{"compound": "LiBaSbS3", "space_group": "Pbam", "method": "r²SCAN+rVV10", "conduction-band effective mass along b [m0]": 0.36, "effective electron mass in the c direction [m0]": 0.51, "m_e*[100] [m0]": 0.79}